DFT results

[r²SCAN] Pd6SnSbTe (I4mm): net magnetic moment = 0.00 μB/formula unit
[r²SCAN] Ca5Mo2Re6O32 (P-1): magnetic moment = 0.00 μB/formula unit
[PBEsol] NdCuSn3 (I4mm) (remark: not the ground state): total magnetic moment = 3.71 μB/formula unit
[PBEsol] PaOs4B4 (P42/n): magnetic moment = 0.00 μB/formula unit